Calculated properties

Calculations on PmSmO2Cl2 in P4mm with r2SCAN (remark: 4f levels left out) yield an energy above hull of 0.0 meV/atom and a density of 6.11 g/cm³.

With diffusion Monte Carlo on cohesion (with LDA's fixed nodes, against r2SCAN), we obtain for barite-type BaSeO$_{4}$ a correction by diffusion Monte Carlo to the cohesive energy of -0.07 eV per atom.

Calculations on Ge$_{9}$C (11$\bar{2}$0) in R3m (7.8 Å thin film) with PBEsol yield a density of states within about 0.2 eV of the Fermi level of 0.257 states/eV per atom.

With r2SCAN+rVV10, we obtain for orthorhombic RuB$_{2}$(110) with a monoclinic Ni$_{3}$Sn$_{4}$(100) overlayer a work of separation of 3.50 J/m², a shortest distance across of 1.98 Å and a contact potential of -1.14 eV.

With r2SCAN+rVV10, we obtain for AgCa<sub>2</sub>SrN in P4/mmm a wavelength (dip in reflectance) of 690 nm and a reflectance (dip in reflectance) of 15 %.

With r2SCAN, we obtain for Mg4GaSn2 in I4/mmm a formation energy of -0.07 eV/atom.

Calculations on chalcopyrite ZnSnAs$_{2}$ (2 1 1) with r2SCAN yield a surface energy of 0.69 J/m2.

Calculations on Pb$_{2}$Bi$_{2}$S$_{3}$Po$_{2}$ in P$\bar{3}$m1 with mBEEF yield a theoretical smallest direct gap of 0.430 eV.